Simulation summary

| formula | symmetry | functional | product λ⟨ω²⟩ of EPC constant and mean square phonon frequency in r2SCAN, with any SOC correction [meV²] | r2SCAN logarithmically averaged phonon energy ħω_log, with the spin-orbit coupling correction if any [meV] | thermodynamic critical field μ₀H_c(T = 0 K) [mT] |
|---|---|---|---|---|---|
| LaPdZnSi2 | I-4m2 | r²SCAN | 139 | 16.3 | 0 |
| Sc3Se2S2 | C2/m, no. 12 | r²SCAN | 153 | 22.3 | 0 |